Within GGA-PBEsol, a (10-11)-oriented Ti7Ni6 surface (R-3m, no. 166) (8.2 Å thin film) is found to have a vacuum work function of 4.0 eV.
Cu2B2STe3 (C2, no. 5) was studied in optPBE-vdW, where its compression modulus equals 72 GPa.
Within RPBE, Ta5W3 (P4/mmm, no. 123) is found to have a H adsorption energy (RPBE) of -0.84 eV.
a-Al-Si-O-N (cation ratio Al:Si = 62:38, N/(N+O) = 0.43) was studied in r2SCAN+rVV10 (remark: a learned potential made the glass; this method failed its lab check; its conductivities tend to be low), where its kAF (T = 300 K) equals 1.30 W/mK and its thermal diffusivity at room temperature equals 0.588 mm²/s.
Within r2SCAN+U+rVV10, HgMoCl6 (P-1, no. 2) is found to have a net magnetic moment μ of 0.0 Bohr magnetons per atom.
Within r2SCAN+U+rVV10, WOCl3 (P42/mnm) is found to have an electron density-of-states effective mass of 4.6 m_0, a NC (300 K) of 2.5e+20 per cm³, an energy difference from the first conduction band to the next with the same spin of 0.35 eV, an effective mass of holes of 19 m_0, a hole density-of-states effective mass of 11 m_0 and an effective valence band density of states (300 K) of 8.8e+20 per cm³.
CsNa2Bi (Fm-3m, no. 225) was studied in AM05, where its G_VRH equals 7.90 GPa, its isotropic Young's modulus in the Voigt–Reuss–Hill (VRH) scheme equals 20.21 GPa, its single-crystal elastic constant C11 equals 30.37 GPa, its single-crystal elastic constant C12 equals 7.64 GPa, its single-crystal elastic constant C44 equals 6.17 GPa and its VRH Poisson's ratio equals 0.279.
Cu3Fe(PO4)4 (Pm, no. 6) was studied in r2SCAN+U, where its energy above the hull (EAH) equals 76 meV atom⁻¹ and its density equals 3.50 g/cc.